[r2SCAN] triclinic KLi3PbO4 (P-1): EFG V_zz (K) = 1.70 ×10²¹ V/m², asymmetry parameter η of the K EFG tensor = 0.24, unsigned quadrupole coupling constant (QCC) of K = 2.48 MHz, highest NQR transition frequency for K = 1.25 MHz, EFG V_zz (Pb) = -18.5 ×10²¹ V/m², asymmetry parameter η of the Pb EFG tensor = 0.71
[r2SCAN] Rh5Ge2As (Pbam): optical dielectric constant (real part, 633 nm) = 3.4, Im(ε) at 633 nm = 22
[r²SCAN+rVV10] C6H6N4S2 (P21/c): elastic modulus c44 = 22.4 GPa, elastic modulus c55 = 12.0 GPa, elastic modulus c66 = 11.6 GPa, elastic modulus c15 = -4.2 GPa, elastic modulus c25 = 2.4 GPa, elastic modulus c35 = -6.7 GPa
[r2SCAN] chalcopyrite ZnSnP2: bulk elastic modulus = 74 GPa [measured: bulk modulus 69.4 GPa (chalcopyrite, 298 K)]
[r²SCAN+D3(BJ)] triclinic C5H5NTe3 (P-1), +1.2% biaxial strain in the (001) plane: energy relative to the unstrained structure = 0.338 meV per atom, average in-plane stress (tensile positive) = 0.177 GPa
[r2SCAN] tetragonal Ca2CoAl4Ge2 (I4/mmm): average interband dielectric loss factor ε″ over the 800–2500 nm band = 16
[PBEsol] cubic TaPtCuZn (F-43m), platinum-site iron, 1 in 8: N(E) within ~0.4 eV of E_F = 0.498 states/eV per atom
[r2SCAN] tetragonal ZrP2 (P4/nmm): Zr 4d orbital occupancy per atom = 3.1, zirconium 4d band centre (filled states only, Fermi level at zero) = -3.36 eV, P 3p orbital occupancy per atom = 3.5, phosphorus 3p band centre (filled states only, Fermi level at zero) = -3.58 eV
[HSE06 + spin-orbit coupling] tetragonal Al2BiAs (I-42d), positive charge carriers (holes): S (900 K, doping 1e+18 cm⁻³) = 608 μV/K, S (900 K, doping 1e+19 cm⁻³) = 416 μV/K, S (900 K, doping 1e+20 cm⁻³) = 231 μV/K, S (900 K, doping 1e+21 cm⁻³) = 90 μV/K
[r2SCAN] CaVF7 (P21/m): shortest V–F bond length = 1.73 Å, shortest Ca–F bond length = 2.31 Å
[r2SCAN] cubic CaLaCdCu (F-43m) (remark: without LO-TO splitting): highest optical phonon frequency at Γ = 168 cm⁻¹
[r²SCAN+rVV10 shifted to the HSE06 gap] C6H16N2O10Te2V2 (P-1): refractive index n (λ → ∞) = 1.88, high-frequency relative permittivity = 3.52, refractive index at 589 nm = 1.93, optical birefringence (λ → ∞) = 0.122, birefringence at a wavelength of 589 nm = 0.146, Abbe number V_d = 25